Calculated properties

Within r²SCAN+rVV10, Cu<sub>7</sub>S<sub>4</sub> in Pnma, No. 62 is found to have a volume of the unit cell (44 atoms) of 658.2 Å³.

Within PET-OMAD-S (machine-learned potential), Ga<sub>4</sub>NAs<sub>3</sub> in Amm2, No. 38 is found to have a volume of the unit cell (Z = 2) of 312.9 Å³.

SrGaGeH in P3m1, No. 156 was studied in PET-OMAD-S (machine-learned potential), where its volume of the unit cell equals 74.19 Å³ and its number of formula units Z equals 1.

Within vdW-DF2, Sc<sub>3</sub>BiSeTe<sub>5</sub> in Cm, No. 8 is found to have a volume of the unit cell (Z = 2) of 680.2 Å³.

Within r²SCAN+SOC, BaAuSi<sub>3</sub> in I4mm, No. 107 is found to have a volume of the unit cell (Z = 2) of 205.5 Å³.

Within r2SCAN, Co<sub>4</sub>ZnAl<sub>5</sub> in P4/mmm, No. 123 is found to have a volume of the unit cell (Z = 1) of 120.5 Å³.

Within PBE, TiSiC<sub>2</sub> in P3m1, No. 156 is found to have a volume of the unit cell of 94.58 Å³ and a number of formula units Z of 2.

A15 Nb3Ga in Pm-3n was studied in SevenNet-0 (machine-learned potential), where its volume of the unit cell (Z = 2) equals 140.3 Å³ and its volume per atom equals 17.53 Å³.